{"formula": "ordered Sr₀.₇₅Ca₀.₂₅O", "sg": "Cmmm", "case": "point defect v_Ca", "xc": "r2SCAN with HSE06 band edges", "N_unpaired (q = -1)": 1, "N_unpaired (q = -2)": 0.00}
{"formula": "K₂ThSeS₂", "sg": "C2/m", "case": "point defect v_K, Wyck. 2a, frac. coords. 0 0 0", "xc": "r2SCAN+rVV10 with HSE06 band edges", "remark": "further charges may be stable", "N_unpaired (q = +1)": 0.00, "N_unpaired (q = 0)": 1, "N_unpaired (q = -1)": 0.00}
{"formula": "CaYCuTeSe₂", "sg": "Cmcm", "case": "point defect Zr_Y", "xc": "r2SCAN+rVV10 with HSE06 band edges", "remark": "further charges may be stable", "N_unpaired (q = +1)": 0.00, "N_unpaired (q = 0)": 1}
{"formula": "Cu2GaAlO4", "sg": "P-3m1", "case": "interstitial H", "xc": "r2SCAN with HSE06 band edges", "N_unpaired (q = +1)": 0.00, "N_unpaired (q = 0)": 1, "N_unpaired (q = -1)": 0.00}
{"formula": "divanadium pentoxide", "sg": "Cmcm", "case": "point defect Cl_O, Wyckoff position 8f (0, 0.04, 0.12)", "xc": "r2SCAN+rVV10 with HSE06 band edges", "N_unpaired (q = +1)": 0.00, "N_unpaired (q = 0)": 1}
{"formula": "CuTiPSe₅", "sg": "P1̄", "case": "point defect Mg_Cu, crystallographic site 2i, (x, y, z) = (0.04, 0.35, 0.37)", "xc": "r2SCAN+rVV10 with HSE06 band edges", "N_unpaired (q = +1)": 0.00, "N_unpaired (q = 0)": 1}
{"formula": "CdBeS2", "sg": "Pna21", "case": "Be vacancy", "xc": "r2SCAN with HSE06 band edges", "remark": "further charges may be stable", "N_unpaired (q = +2)": 0.00, "N_unpaired (q = 0)": 0.00, "N_unpaired (q = -1)": 1, "N_unpaired (q = -2)": 0.00}
{"formula": "orthorhombic lanthanum gallium oxide", "case": "point defect La_Ga", "xc": "r2SCAN with HSE06 band edges", "N_unpaired (q = +1)": 1, "N_unpaired (q = 0)": 0.00}
{"formula": "Sr₂BiScO₆", "sg": "P2₁/c", "case": "point defect N_O, 4e site (0.33, 0.21, 0.04)", "xc": "r2SCAN with HSE06 band edges", "N_unpaired (q = +3)": 2, "N_unpaired (q = +2)": 1, "N_unpaired (q = +1)": 0.00, "N_unpaired (q = 0)": 1, "N_unpaired (q = -1)": 0.00}
{"formula": "AgNb₃O₈", "sg": "Ibam", "case": "point defect Cl_O, 8j site at (0.01, 0.17, 0)", "xc": "r2SCAN with HSE06 band edges", "remark": "further charges may be stable", "N_unpaired (q = +1)": 0.00, "N_unpaired (q = 0)": 1}
{"formula": "Cu4CdZnSn2S8", "sg": "P-42m", "case": "Sn vacancy, site 1d at 0.5 0.5 0", "xc": "r2SCAN with HSE06 band edges", "N_unpaired (q = +1)": 1, "N_unpaired (q = 0)": 0.00, "N_unpaired (q = -2)": 0.00}
{"formula": "CaGe₂O₅", "sg": "P1̄", "case": "point defect N_O, crystallographic site 2i, (x, y, z) = (0.38, 0.23, 0.07)", "xc": "r2SCAN with HSE06 band edges", "N_unpaired (q = +3)": 0.00, "N_unpaired (q = +2)": 1, "N_unpaired (q = +1)": 0.00, "N_unpaired (q = 0)": 1, "N_unpaired (q = -1)": 0.00}
{"formula": "carbon", "sg": "Fd3̄m", "case": "point defect Bᵢ", "xc": "r2SCAN with HSE06 band edges", "remark": "further charges may be stable", "N_unpaired (q = +1)": 0.00, "N_unpaired (q = 0)": 1, "N_unpaired (q = -2)": 1}
{"formula": "beta-trisilicon tetranitride", "case": "point defect Br_N, crystallographic site 2c: x/a = 1/3, y/b = 2/3, z/c = 0.25", "xc": "r2SCAN with HSE06 band edges", "remark": "further charges may be stable", "N_unpaired (q = +2)": 0.00, "N_unpaired (q = +1)": 1, "N_unpaired (q = 0)": 0.00}
{"formula": "w-boron nitride", "case": "point defect B_N", "xc": "r2SCAN with HSE06 band edges", "N_unpaired (q = +2)": 0.00, "N_unpaired (q = +1)": 1, "N_unpaired (q = 0)": 0.00, "N_unpaired (q = -1)": 1, "N_unpaired (q = -2)": 0.00}
{"formula": "ZrO2", "sg": "P42/nmc", "case": "interstitial Zr", "xc": "r2SCAN with HSE06 band edges", "remark": "further charges may be stable", "N_unpaired (q = +4)": 0.00, "N_unpaired (q = +2)": 0.00, "N_unpaired (q = +1)": 1, "N_unpaired (q = 0)": 0.00}
{"formula": "RbGaCr₂O₈", "sg": "C2/m", "case": "point defect F_O, crystallographic site 4i, (x, y, z) = (0.32, 0, 0.88)", "xc": "r2SCAN with HSE06 band edges", "remark": "further charges may be stable", "N_unpaired (q = +1)": 0.00, "N_unpaired (q = 0)": 1}
{"formula": "Ag₂ZnIn₂S₅", "sg": "Cm", "case": "vanadium atom occupying a Zn lattice site", "xc": "r2SCAN with HSE06 band edges", "remark": "further charges may be stable", "N_unpaired (q = +1)": 2, "N_unpaired (q = 0)": 3}
{"formula": "Rb₅LiO₂Te", "sg": "P4/mmm", "case": "point defect O_Te", "xc": "r2SCAN+rVV10 with HSE06 band edges", "N_unpaired (q = +1)": 1, "N_unpaired (q = 0)": 0.00}
{"formula": "ScInO₃", "sg": "R3̄", "case": "point defect F_O", "xc": "r2SCAN with HSE06 band edges", "N_unpaired (q = +1)": 0.00, "N_unpaired (q = 0)": 1, "N_unpaired (q = -1)": 0.00}
{"formula": "PNF2", "sg": "Cmc21", "case": "F vacancy", "xc": "r2SCAN+rVV10 with HSE06 band edges", "remark": "further charges may be stable", "N_unpaired (q = +1)": 0.00, "N_unpaired (q = 0)": 1, "N_unpaired (q = -1)": 0.00}
{"formula": "Ba3In2O6", "sg": "I4/mmm", "case": "K on Ba's site, site 4e at 0 0 0.18", "xc": "r2SCAN with HSE06 band edges", "remark": "further charges may be stable", "N_unpaired (q = 0)": 1, "N_unpaired (q = -1)": 0.00}
{"formula": "RuMo2Se4", "sg": "P-1", "case": "F on Se's site, site 2i at 0.28 0.79 0.78", "xc": "r2SCAN with HSE06 band edges", "remark": "further charges may be stable", "N_unpaired (q = +1)": 0.00, "N_unpaired (q = 0)": 1}
{"formula": "magnesium aluminium oxide spinel", "case": "vanadium atom occupying a Mg lattice site", "xc": "r2SCAN with HSE06 band edges", "N_unpaired (q = +3)": 0.00, "N_unpaired (q = +2)": 1, "N_unpaired (q = +1)": 2, "N_unpaired (q = 0)": 3}